MnFeCoNi (R3m, #160)
functional: r2SCAN meta-GGA
remark: another spin order may be lower
total magnetic moment: 8.18 μB per formula unit

cubic monostrontium ruthenate
functional: r2SCAN meta-GGA
total magnetic moment: 2.11 μB per formula unit

copper monoiodide (P3m1, #156)
functional: r2SCAN+rVV10
total magnetic moment: 0.00 μB per formula unit

VAlSe<sub>3</sub> (R32, #155)
functional: DFT (PBE)
remark: another spin order may be lower
total magnetic moment: 2.00 μB per formula unit